Formula; Symmetry; Method; Result
PtMn3O8; R-3m; r²SCAN+U+rVV10; "E_exf per unit area 22.8 meV Å⁻²; exfoliation energy E_exf 57 meV per atom; ionisation energy of the monolayer 8.05 eV"
CuC10N2H8Cl4; P-1; r²SCAN+rVV10; "2p-projected electron count per C site in the occupied bands 2.7; barycentre of the filled part of the C 2p band referenced to the valence band edge Ev -5.70 eV; 3p-projected electron count per Cl site in the occupied bands 5.3; barycentre of the filled part of the Cl 3p band referenced to the valence band edge Ev -2.69 eV"
CuNi4Ba2Si4; C2/m; r2SCAN meta-GGA; "principal EFG component Vzz at the Ba site -7.97 ×10²¹ V/m²; electric field gradient asymmetry η at the barium nucleus 0.36; abs(CQ) for Ba 45.5 MHz; highest ν_NQR(Ba) 23.2 MHz; principal EFG component Vzz at the Cu site -2.76 ×10²¹ V/m²; electric field gradient asymmetry η at the copper nucleus 0.81"
ULi7S6; R3; r2SCAN meta-GGA; V/N 18.6 A^3/atom